formula; symmetry; theory; vibrational free energy F_vib at T = 50 K [meV/atom]; vibrational free energy F_vib at T = 100 K [meV/atom]; vibrational free energy F_vib at T = 200 K [meV/atom]; vibrational free energy F_vib at T = 298 K [meV/atom]; vibrational free energy F_vib at T = 600 K [meV/atom]; vibrational free energy F_vib at T = 1000 K [meV/atom]
Sr2TaVO6; I4/m; r2SCAN+U; 60; 59; 48; 29; -65; -246
colquiriite-type LiCaGaF6; -; DFT-r2SCAN; 55; 53; 43; 24; -72; -256
TaNiB2; Pnma; DFT-r2SCAN; 74; 73; 65; 51; -29; -188
Bi3CoO7; Ama2; r2SCAN+U; 56; 54; 42; 22; -77; -266